Simulation summary

Calculations on Lu2TaNbO8 [I-4] with MACE-MPA-0+D3(BJ) (machine-learned potential) yield an ω_max(Γ) of the simulation cell of 784.8 cm⁻¹. With N12, we obtain for Rb3CsSe2 [P-4m2] an ω_max(Γ) of the simulation cell of 102.4 cm⁻¹. Calculations on Ni2LaP2 [I4/mmm] with PET-OMat-S (machine-learned potential) yield an ω_max(Γ) of the simulation cell of 348.7 cm⁻¹. With PET-OMat-S (machine-learned potential), we obtain for SnPb3SeS3 [Cm] an ω_max(Γ) of the simulation cell of 206.3 cm⁻¹ and an alloy formation enthalpy from the C2/m parent compounds Pb3SnS4 and Pb3SnSe4 of 5.181 meV atom⁻¹. Calculations on CuLuSrSe2S [Cmc21] with HSE06 hybrid DFT yield an ω_max(Γ) of the simulation cell of 267.8 cm⁻¹ and an alloy formation enthalpy from the Cmcm parent compounds SrLuCuSe3 and SrLuCuS3 of 7.644 meV atom⁻¹. With rev-vdW-DF2, we obtain for PtS2 [P63mc] an ω_max(Γ) of the simulation cell of 330.9 cm⁻¹. With PET-OMat-S (machine-learned potential), we obtain for NiRuNbW [P-1] an ω_max(Γ) of the simulation cell of 250.8 cm⁻¹. With r2SCAN meta-GGA, we obtain for ZnCdMg2Se4 [Pmm2] an ω_max(Γ) of the simulation cell of 293.8 cm⁻¹. With HSE06 hybrid DFT, we obtain for Rb3Na2I5 [Immm] an ω_max(Γ) of the simulation cell of 163.2 cm⁻¹. Calculations on Ba2SnPbO6 [Fm-3m] with r2SCAN meta-GGA yield an ω_max(Γ) of the simulation cell of 718.5 cm⁻¹. Calculations on CaSrRa2Br8 [C2/m] with HSE06 hybrid DFT yield an ω_max(Γ) of the simulation cell of 149.8 cm⁻¹ and an alloy formation enthalpy from the R-3m parent compounds RaSrBr4 and RaCaBr4 of 1.260 meV atom⁻¹. With r²SCAN+D3(BJ), we obtain for PtSeSO8 [Cm] (remark: doubtful: it relaxed to a cell whose proportions differ from the given one's by over 8%) an ω_max(Γ) of the simulation cell of 1346 cm⁻¹ and an alloy formation enthalpy from the C2/m parent compounds PtS2O8 and PtSe2O8 of 2.460 meV atom⁻¹. Calculations on Pd2NiNa2Se4 [Fmmm] with r2SCAN meta-GGA yield an ω_max(Γ) of the simulation cell of 298.6 cm⁻¹ and an alloy formation enthalpy from the Fmmm parent compounds Na2Pd3Se4 and Na2Ni3Se4 of -1.289 meV atom⁻¹. Calculations on Li2TeI3Br3 [Cm] with HSE06+D3 yield an ω_max(Γ) of the simulation cell of 260.4 cm⁻¹ and an alloy formation enthalpy from the P-31m parent compounds Li2TeI6 and Li2TeBr6 of 5.685 meV atom⁻¹. Calculations on Mg3CdIn2Bi2 [Fmmm] with SevenNet-0 (machine-learned potential) yield an ω_max(Γ) of the simulation cell of 149.6 cm⁻¹.